| compound | symmetry | functional | remark | result |
|---|---|---|---|---|
| a-Si-Ca-O-N (cation ratio Si:Ca = 54:46, N/(N+O) = 0.1) | - | r²SCAN with HSE06's shift | a learned potential made the glass | computed optical band gap E_g from the Tauc plot 5.688 eV; index of refraction (n) for 633 nm light 1.687 |
| HgLaAsO | P4/nmm, no. 129 | DFT (PBEsol) | - | lowest Γ-point phonon frequency excluding acoustic modes (imaginary reported as negative) 36.28 cm-1 |
| AlZn₃Sr₂ | Fmmm, no. 69 | r2SCAN meta-GGA | - | position of the reflectivity dip 430 nm; reflectivity at the dip 26 % |
| SrZrO3/Ba0.5Pb0.5HfO3 on Ba0.5Pb0.5HfO3(001) | - | a dielectric-dependent hybrid + spin-orbit coupling | - | valence band offset (SrZrO₃ relative to Ba₀.₅Pb₀.₅HfO₃) -0.760 eV; computed bandgap of SrZrO₃ 5.905 eV; computed bandgap of Ba₀.₅Pb₀.₅HfO₃ 4.485 eV |